Crystal; Symmetry; Case; experimental value; Theory; Harmonic heat capacity at 298 K by r2SCAN [J/(mol K)]
V2O5; P4/n; -; V2O5 (Pmmn): heat capacity = 130.6 J/(mol K) (298.15 K); r²SCAN+rVV10, harmonic, at constant volume; 125.3
SrCaMg; P4/nmm; -; -; r²SCAN+rVV10, harmonic, at constant volume; 72.6
YB4; P4/mbm; -; -; r²SCAN, harmonic, at constant volume; 71.0
Li2Y2MgHfZr3N8; P3m1; -; -; r²SCAN, harmonic, at constant volume; 325
LaGaTe2; Cmcm; -; -; r²SCAN, harmonic, at constant volume; 97.2
Zr31InGa16; Fmm2; -; -; r²SCAN, harmonic, at constant volume; 1142
ordered Mg0.25Hg0.5Cd0.25Se; I-42m; -; -; r²SCAN+rVV10, harmonic, at constant volume; 47.8
rock-salt MnN; Fm-3m; -; -; r²SCAN, harmonic, at constant volume; 40.4
Be2InSbN4; Pmn21; -; -; r²SCAN, harmonic, at constant volume; 131.2
KMn4O8; Cm; element: K; -; r²SCAN, harmonic, at constant volume; 235
Rb2AgAsS4; P-1; -; -; r²SCAN, harmonic, at constant volume; 185.6
TiP-type HfAs; -; -; -; r²SCAN, harmonic, at constant volume; 47.2